Calculated properties

r2SCAN+rVV10 predicts that RbKAsP2 (Fmmm, no. 69) has a unit cell volume of 1234 Å³ and a number of formula units Z of 8.

DFT-r2SCAN predicts that AuGaSnSe4 (I-4, no. 82) has a volume of the unit cell (14 atoms) of 373.7 Å³ and a volume per atom of 26.69 Å³.

DFT-r2SCAN gives ZnBeAlSi2N5 (P1) a volume of the unit cell of 381.2 Å³ and a number of atoms in the cell of 40.

DFT (LDA) predicts that ZrSi2C3 (P3m1) has a unit cell volume of 143.1 Å³ and a number of formula units Z of 2.

DFT-r2SCAN predicts that Y3Sc2InN6 (P3m1, no. 156) has a volume of the unit cell (12 atoms) of 158.5 Å³.

PBE+U predicts that Mg2Ni2Nb2O9 (P-3c1, no. 165) has a unit-cell volume of 330.6 Å³ and a number of atoms in the cell of 30.

r2SCAN+U+rVV10 predicts that gadolinium cuprate (I4/mmm, no. 139) has a unit cell volume of 177.1 Å³, a number of atoms in the cell of 14 and a volume per atom of 12.65 Å³.

BEEF-vdW predicts that Ru3Al5 (P-6m2, no. 187) has a unit cell volume (Z = 1) of 118.6 Å³.

DFT-PBEsol predicts that CV2 (P-3m1, no. 164) has a volume of the unit cell (3 atoms) of 31.76 Å³.

DFT (LDA) predicts that Cs2KNaOAt2 (Immm, no. 71) has a cell volume V (14 atoms) of 506.9 Å³.

DFT-r2SCAN predicts that MgTiO2F2 (Cmmm) has a volume of the conventional unit cell (Z = 2) of 128.6 Å³.

MACE-MPA-0 (machine-learned potential) gives Pt3Rh (Pm-3m, no. 221) a unit cell volume of 61.23 Å³, a number of formula units Z of 1 and a volume per atom of 15.31 Å³.

Stillinger-Weber (force field) predicts that CdHgTe2 (I-42d) has a conventional cell volume (16 atoms) of 541.5 Å³.

DFT-HSE06 gives Lu2Cu2SrPbS6 (Amm2, no. 38) a volume of the conventional unit cell of 508.6 Å³ and a number of atoms in the cell of 24.

PBE+D3 predicts that Na2IrO3 (C2/m) has a cell volume (24 atoms) of 271.0 Å³.

DFT-PBE predicts that Au2BC2 (I4/mmm, no. 139) has a unit cell volume of 145.6 Å³ and a number of atoms in the cell of 10.

PBEsol+D3(BJ) predicts that Cu2GeS2Te (Imm2) has a volume of the conventional unit cell of 241.9 Å³, a number of atoms in the cell of 12 and a volume per atom of 20.15 Å³.

optB86b-vdW gives Ra5Pb2Te4 (R-3m) a unit cell volume (hexagonal axes, Z = 3) of 1464 Å³.

DFT-r2SCAN predicts that Fe3RhPt4 (Pmma) has a volume of the unit cell (16 atoms) of 225.6 Å³ and a volume per atom of 14.10 Å³.

r2SCAN+D3 predicts that niobium triselenide (P21/m, no. 11) has a unit cell volume of 518.4 Å³ and a number of formula units Z of 6.

GFN1-xTB (tight binding) gives Sn4GeSi3 (Cm) a unit-cell volume of 443.2 Å³ and a number of formula units Z of 2.

DFT-PBEsol predicts that ScAl2N3 (Imm2) has a conventional cell volume of 139.8 Å³ and a number of formula units Z of 2.

WC gives NaCl-type lutetium monosulfide a volume of the conventional unit cell (Z = 4) of 150.7 Å³.

DFT-r2SCAN predicts that LiScTe2 (P-3m1, no. 164) has a unit-cell volume (4 atoms) of 104.1 Å³ and a volume per atom of 26.02 Å³.

HSE06+D3 gives RhAlI6 (C2, no. 5) a unit cell volume (Z = 2) of 559.6 Å³ and a volume per atom of 34.98 Å³.

rev-vdW-DF2 gives CaClAt (P4/nmm, no. 129) a volume of the unit cell (Z = 2) of 180.5 Å³.

DFT-PBEsol predicts that ZrTiGeSi3 (C2, no. 5) has a volume of the conventional unit cell of 185.6 Å³ and a number of formula units Z of 2.

SevenNet-l3i5 (machine-learned potential) predicts that manganese disulfide (Pa-3, no. 205) has a unit cell volume of 167.6 Å³ and a number of atoms in the cell of 12.

DFT-PBEsol predicts that Pt (R-3m) has a unit cell volume (hexagonal axes, 9 atoms) of 135.7 Å³.

rev-vdW-DF2 predicts that CsCl-type ruthenium aluminide has a cell volume V (2 atoms) of 27.00 Å³.

WC gives RbLi2As (R-3m) a cell volume (hexagonal axes) of 302.0 Å³ and a number of atoms in the cell of 12.

r2SCAN+U gives CaLaMgWO6 (Pc, no. 7) a unit cell volume of 243.6 Å³ and a number of atoms in the cell of 20.